Calculated properties

Task: estimate the DFT-HSE06 result for Ca(i) in ordered Sr0.5Ca0.5F2 in R-3m (remark: further charges may be stable).
Answer: charge-state transition level (+1/+2) referenced to the VBM 8.35 eV, charge-state transition level (+1/+2) under the CBM 0.69 eV, charge-state transition level (0/+1) referenced to the VBM 8.58 eV and charge-state transition level (0/+1) under the CBM 0.46 eV

Q: What does DFT-HSE06 give for Y(Ba) in Ba2Y2O5 in C2/m?
A: The charge-state transition level (0/+1) referenced to the VBM is 4.31 eV and the charge-state transition level (0/+1) under the CBM is 0.04 eV.

Task: estimate the DFT-HSE06 result for Sb on Ga's site in Ga8SbAs7 in F-43m (site 16e at 0.62 0.62 0.62) (remark: further charges may be stable).
Answer: charge-state transition level (+1/+2) referenced to the VBM 0.51 eV, charge-state transition level (+1/+2) under the CBM 0.40 eV, charge-state transition level (0/+1) referenced to the VBM 0.87 eV and charge-state transition level (0/+1) under the CBM 0.04 eV

Task: estimate the DFT-HSE06 result for Va(Ca) in CaZn3O4 in Cm (remark: further charges may be stable).
Answer: charge-state transition level (+2/+3) referenced to the VBM 0.12 eV, charge-state transition level (+2/+3) under the CBM 2.90 eV, charge-state transition level (0/+2) referenced to the VBM 1.11 eV, charge-state transition level (0/+2) under the CBM 1.92 eV, charge-state transition level (−1/0) referenced to the VBM 1.82 eV and charge-state transition level (−1/0) under the CBM 1.20 eV

Task: estimate the DFT-r2SCAN result for Li(Zn)-Va(Zn) in wurtzite zinc(II) oxide.
Answer: charge-state transition level (−3/−2) referenced to the VBM 1.11 eV

Task: estimate the PBE0 result for In on Ga's site next to Li on Ga's site in β-Ga2O3 in C2/m.
Answer: charge-state transition level (−1/0) referenced to the VBM 1.75 eV and charge-state transition level (−2/−1) referenced to the VBM 2.06 eV

Task: estimate the DD-RSH-CAM result for Va(P) in ordered Ga0.5Al0.5P in R3m (site 3a at 0 0 0.62) (remark: further charges may be stable).
Answer: charge-state transition level (+1/+3) referenced to the VBM 0.40 eV, charge-state transition level (+1/+3) under the CBM 1.97 eV, charge-state transition level (−1/+1) referenced to the VBM 1.33 eV, charge-state transition level (−1/+1) under the CBM 1.04 eV, charge-state transition level (−2/−1) referenced to the VBM 2.35 eV and charge-state transition level (−2/−1) under the CBM 0.02 eV

Q: What does PBE0 give for C(O)-Cu(i) in monoclinic hafnia (remark: C_O–Cu_i(+5) may not be converged; the host may rearrange around C_O–Cu_i(+4); a level of C_O–Cu_i may be missing)?
A: The charge-state transition level (+4/+5) referenced to the VBM is 2.86 eV.

Q: What does DD-RSH-CAM give for Va(O) in zinc orthotitanate in P4322 (site 8d at 0.02 0.26 0.25) (remark: further charges may be stable)?
A: The charge-state transition level (0/+2) referenced to the VBM is 3.87 eV and the charge-state transition level (0/+2) under the CBM is 1.75 eV.

Task: estimate the DFT-r2SCAN result for interstitial F next to interstitial H in monoclinic ZrO2 in P21/c (remark: F_i–H_i can rearrange into a lower defect).
Answer: charge-state transition level (0/+1) referenced to the VBM 0.36 eV and charge-state transition level (−2/0) referenced to the VBM 3.55 eV

Task: estimate the r2SCAN with HSE06 band edges result for H(i) in full-Heusler Fe2TiSi.
Answer: charge-state transition level (0/+1) referenced to the VBM 1.92 eV and charge-state transition level (0/+1) under the CBM 0.01 eV

Q: What does DFT-HSE06 give for N on O's site in wolframite-type InVO4 in P2/c (site 4g at 0.25 0.12 0.61)?
A: The charge-state transition level (+2/+3) referenced to the VBM is 0.86 eV, the charge-state transition level (+2/+3) under the CBM is 2.18 eV, the charge-state transition level (+1/+2) referenced to the VBM is 1.70 eV, the charge-state transition level (+1/+2) under the CBM is 1.34 eV, the charge-state transition level (−1/+1) referenced to the VBM is 1.84 eV and the charge-state transition level (−1/+1) under the CBM is 1.20 eV.

Task: estimate the DD-RSH-CAM result for Sr(Ag) in KAgO in I4/mmm (remark: further charges may be stable).
Answer: charge-state transition level (0/+1) referenced to the VBM 3.51 eV and charge-state transition level (0/+1) under the CBM 0.74 eV

Q: What does DD-RSH-CAM give for S(Cd) in Cd3Se2S in Cc (site 4a at 0.02 0.42 0.01)?
A: The charge-state transition level (+1/+2) referenced to the VBM is 0.44 eV, the charge-state transition level (+1/+2) under the CBM is 1.76 eV, the charge-state transition level (0/+1) referenced to the VBM is 0.67 eV, the charge-state transition level (0/+1) under the CBM is 1.53 eV, the charge-state transition level (−1/0) referenced to the VBM is 1.74 eV and the charge-state transition level (−1/0) under the CBM is 0.46 eV.

Q: What does r2SCAN with HSE06 band edges give for Va(Cu) in Cu2InAlSe4 in I-4 (site 2c at 0 0.5 0.25)?
A: The charge-state transition level (−1/0) referenced to the VBM is 0.08 eV and the charge-state transition level (−1/0) under the CBM is 1.39 eV.

Task: estimate the r2SCAN with HSE06 band edges result for Va(Ca) in olivine-type calcium orthogermanate (site 4a at 0 0 0) (remark: further charges may be stable).
Answer: charge-state transition level (+1/+2) referenced to the VBM 0.65 eV, charge-state transition level (+1/+2) under the CBM 4.81 eV, charge-state transition level (−2/−1) referenced to the VBM 2.40 eV and charge-state transition level (−2/−1) under the CBM 3.06 eV

Q: What does r2SCAN with HSE06 band edges give for Li(Mg) in BaAg2MgV2O8 in P-3 (remark: further charges may be stable)?
A: The charge-state transition level (−1/0) referenced to the VBM is 0.94 eV and the charge-state transition level (−1/0) under the CBM is 3.48 eV.

Q: What does r2SCAN with HSE06 band edges give for Va(O) in Ca2HfO4 in Pbam (site 4g at 0.23 0.04 0) (remark: further charges may be stable)?
A: The charge-state transition level (+1/+2) referenced to the VBM is 3.11 eV, the charge-state transition level (+1/+2) under the CBM is 2.36 eV, the charge-state transition level (0/+1) referenced to the VBM is 4.04 eV and the charge-state transition level (0/+1) under the CBM is 1.42 eV.

Q: What does DFT-HSE06 give for Zn(Ga) in IGZO in P2/m (an ordered alloy)?
A: The charge-state transition level (0/+1) referenced to the VBM is 0.05 eV, the charge-state transition level (0/+1) under the CBM is 2.93 eV, the charge-state transition level (−1/0) referenced to the VBM is 0.61 eV and the charge-state transition level (−1/0) under the CBM is 2.37 eV.

Task: estimate the r2SCAN+rVV10 with HSE06 band edges result for Al(Mg) in Mg2In2Se5 in P-3m1.
Answer: charge-state transition level (0/+1) referenced to the VBM 1.43 eV and charge-state transition level (0/+1) under the CBM 0.01 eV

Task: estimate the r2SCAN with HSE06 band edges result for O(i) in calcium scandate in Fd-3m (remark: further charges may be stable).
Answer: charge-state transition level (0/+1) referenced to the VBM 0.85 eV and charge-state transition level (0/+1) under the CBM 4.72 eV

Q: What does r2SCAN+rVV10 with HSE06 band edges give for Se on Cd's site in MgCdSe2 in R3m (remark: further charges may be stable)?
A: The charge-state transition level (+1/+2) referenced to the VBM is 0.25 eV, the charge-state transition level (+1/+2) under the CBM is 2.06 eV, the charge-state transition level (0/+1) referenced to the VBM is 0.63 eV, the charge-state transition level (0/+1) under the CBM is 1.68 eV, the charge-state transition level (−2/0) referenced to the VBM is 1.76 eV and the charge-state transition level (−2/0) under the CBM is 0.55 eV.

Task: estimate the r2SCAN with HSE06 band edges result for Ba(i) in Ba2SrO3 in Immm (remark: further charges may be stable).
Answer: charge-state transition level (+1/+2) referenced to the VBM 3.53 eV, charge-state transition level (+1/+2) under the CBM 0.02 eV, charge-state transition level (0/+1) referenced to the VBM 3.54 eV and charge-state transition level (0/+1) under the CBM 0.00 eV

Q: What does DFT-HSE06 give for F(O) in silver cobalt oxide in P63/mmc (site 4e at 0 0 0.09) (remark: further charges may be stable)?
A: The charge-state transition level (0/+1) referenced to the VBM is 2.05 eV and the charge-state transition level (0/+1) under the CBM is 0.71 eV.

Q: What does DFT-HSE06 give for H(i) in ordered W0.5Mo0.5Se2 in P-6m2?
A: The charge-state transition level (0/+1) referenced to the VBM is 1.25 eV and the charge-state transition level (0/+1) under the CBM is 0.17 eV.

Task: estimate the DFT-HSE06 result for Va(P) in Sb4(P2Se6)3 in P21/c (site 4e at 0.25 0.65 0.69).
Answer: charge-state transition level (−1/+1) referenced to the VBM 1.21 eV and charge-state transition level (−1/+1) under the CBM 0.86 eV

Q: What does DFT-HSE06 give for Ta(Y) in strontium yttrium tantalate in P21/c?
A: The charge-state transition level (+1/+2) referenced to the VBM is 4.79 eV, the charge-state transition level (+1/+2) under the CBM is 0.68 eV, the charge-state transition level (0/+1) referenced to the VBM is 5.06 eV and the charge-state transition level (0/+1) under the CBM is 0.41 eV.

Q: What does DFT-r2SCAN give for As(Al) in AlSiO glass (atomic ratio Al:Si:O = 25:12.5:62.5) (mean over sites) (remark: the same calculation in HSE06 failed its lab check; a learned potential made the glass)?
A: The charge-state transition level (+1/+2) referenced to the VBM is 1.36 eV, the charge-state transition level (0/+1) referenced to the VBM is 0.82 eV, the charge-state transition level (−1/0) referenced to the VBM is 3.72 eV and the charge-state transition level (0/+2) referenced to the VBM is 1.09 eV.

Q: What does DFT-HSE06 give for Va(O) in Sr2NdTaO6 in P21/c (site 4e at 0.18 0.04 0.27) (remark: further charges may be stable; 4f levels left out)?
A: The charge-state transition level (+1/+2) referenced to the VBM is 3.60 eV, the charge-state transition level (+1/+2) under the CBM is 1.67 eV, the charge-state transition level (0/+1) referenced to the VBM is 4.40 eV and the charge-state transition level (0/+1) under the CBM is 0.88 eV.

Q: What does r2SCAN with HSE06 band edges give for O(i) in Ba2SrSeO6 in Fm-3m (remark: further charges may be stable)?
A: The charge-state transition level (−1/0) referenced to the VBM is 3.49 eV, the charge-state transition level (−1/0) under the CBM is 1.07 eV, the charge-state transition level (−2/−1) referenced to the VBM is 3.55 eV and the charge-state transition level (−2/−1) under the CBM is 1.01 eV.

Q: What does r2SCAN with HSE06 band edges give for V on Sn's site in Ca2PtSnO6 in P21/c?
A: The charge-state transition level (0/+1) referenced to the VBM is 1.38 eV, the charge-state transition level (0/+1) under the CBM is 1.37 eV, the charge-state transition level (−1/0) referenced to the VBM is 2.10 eV and the charge-state transition level (−1/0) under the CBM is 0.65 eV.

Task: estimate the DFT-HSE06 result for Nd(Zn) in columbite-type zinc metavanadate (remark: 4f levels left out).
Answer: charge-state transition level (0/+1) referenced to the VBM 2.40 eV and charge-state transition level (0/+1) under the CBM 1.10 eV